- Hg5Bi2 (R-3m): r2SCAN+D4 current spin polarisation (positive for majority spin) 0.00 %, r.m.s. velocity on the Fermi surface 10.58 10⁵ m/s, unscreened plasma frequency along a 6.54 eV, plasma frequency ω_p along b 6.54 eV, ħω_p,c 6.18 eV, minimum plasma energy ħω_p over all directions 6.18 eV
- tetragonal SrAg8Al4 (I4/mmm): DFT (r2SCAN) current spin polarisation (positive for majority spin) 0.00 %, minimum plasma energy ħω_p over all directions 4.49 eV, plasma frequency maximized over polarization directions 5.29 eV, ρλ product 17.3 10⁻¹⁶ Ω m², ρλ along the best axis 14.0 10⁻¹⁶ Ω m², resistivity times electron mean free path along the axis where the product is largest 19.7 10⁻¹⁶ Ω m²